Simulation summary

Crystal, Space group, Method, E_form [eV atom⁻¹]
WNi, P4/mmm, DFT (PBEsol), 0.05